When monolayer SnSe2 on Cd(0001) is calculated with r²SCAN+rVV10 with HSE06 band edges (remark: this method failed a lab check: a barrier's change between two contacts, against spectra), the n-type Schottky barrier height is 0.00529 eV and the p-type Schottky barrier height is 1.43 eV. We ran r²SCAN+U+rVV10 on monoclinic Ag₃CuCl₈ (C2/m, no. 12) and found that its D_calc is 3.98 g/cm^3. When a monoclinic Y₆Ir₂O(001) slab (P2₁/c, no. 14) (2 Y termination above YIr) is calculated with r²SCAN, the vacuum work function is 2.86 eV. We ran r²SCAN on an orthorhombic BaTa₂O₆(201) slab (Pmma, no. 51) (a half layer of O termination above TaO, from the bulk band edges) and found that its E_vac − E_CBM is 3.66 eV. We ran r²SCAN+rVV10 on HfTa2Bi (P4/nmm) and found that its calculated E_gap is 0.00 eV. We ran r²SCAN on α-NdIr₂Si₂ and found that its Fermi-level DOS projected onto Nd 5d orbitals (per eV per Nd atom) is 0.66, its Fermi-level DOS projected onto Ir 5d orbitals (per eV per Ir atom) is 0.32 and its Fermi-level DOS projected onto Si 3p orbitals (per eV per Si atom) is 0.21. We ran r²SCAN on tetragonal YNiRu₂B (P4/mmm, no. 123) and found that its per-atom electron population of the occupied Y(4d) states is 2.1, its Y 4d-band center vs. EF (occupied states) is -2.28 eV, its per-atom electron population of the occupied Ni(3d) states is 8.8, its Ni 3d-band center vs. EF (occupied states) is -2.02 eV, its per-atom electron population of the occupied Ru(4d) states is 7.3 and its Ru 4d-band center vs. EF (occupied states) is -2.16 eV. When orthorhombic ZnGaNO (Pca2₁, no. 29) (+3% uniaxial deformation along [100], cell otherwise fixed) is calculated with PBEsol, the directional harmonic mean hole mass ⟨1/mh*⟩⁻¹ is 0.390 m0, the strain energy is 8.285 meV/atom and the σ (uniaxial, tension positive) is 7.774 GPa.